DFT results

formula	symmetry	method	result
Ta2WMo	Fm-3m	PBEsol	direction-averaged Drude plasma frequency 8.116 eV; product of resistivity and electron mean free path, averaged over directions 6.789 10⁻¹⁶ Ω m²
MgIn2	P-62m	PBEsol	direction-averaged Drude plasma frequency 8.609 eV; unscreened plasma energy in the basal plane 8.611 eV; ħω_p,c 8.605 eV; product of resistivity and electron mean free path, averaged over directions 8.448 10⁻¹⁶ Ω m²; bulk resistivity × MFP, basal plane 8.671 10⁻¹⁶ Ω m²; out-of-plane (c-axis) ρλ product 8.035 10⁻¹⁶ Ω m²